Computed values

We ran HSE06+D3 on NaNbO3 (R3c) and found that its volume of the conventional unit cell (hexagonal axes, Z = 6) is 346.8 Å³.
When LuInSi₂O₇ (No. 5) is calculated with PBEsol, the unit cell volume (Z = 2) is 270.7 Å³.
We ran r2SCAN on K₂BaLa₂Ti₄O₁₃ (No. 139) and found that its cell volume (Z = 2) is 576.0 Å³.
When MoNiAu2 (P4mm) is calculated with r2SCAN, the volume of the unit cell (Z = 1) is 60.59 Å³.
When Sn₄AsTe₂Se (No. 10) is calculated with r2SCAN+rVV10, the volume of the conventional unit cell (8 atoms) is 224.2 Å³.
When SrBiO₂Cl (No. 141) is calculated with r2SCAN, the conventional cell volume is 801.2 Å³, the number of atoms in the cell is 40 and the volume per atom is 20.03 Å³.
When In₃NP₂ (No. 156) is calculated with PBEsol+D3(BJ), the unit cell volume (6 atoms) is 130.6 Å³.
We ran r2SCAN on Gd₂GaAl₃ (No. 166) and found that its unit-cell volume (hexagonal axes) is 363.1 Å³ and its number of formula units Z is 3.
We ran r2SCAN on Al₅N₂As₃ (No. 160) and found that its cell volume V (hexagonal axes, Z = 3) is 522.3 Å³.
When SrPdAl₂ (No. 63) is calculated with r2SCAN, the volume of the unit cell is 360.3 Å³ and the number of atoms in the cell is 16.
We ran r2SCAN on FeAlGe₂ (No. 51) and found that its unit cell volume (16 atoms) is 296.3 Å³.
We ran r2SCAN+rVV10 on Ra₂MgAs₂ (No. 72) and found that its volume of the unit cell (Z = 4) is 676.0 Å³.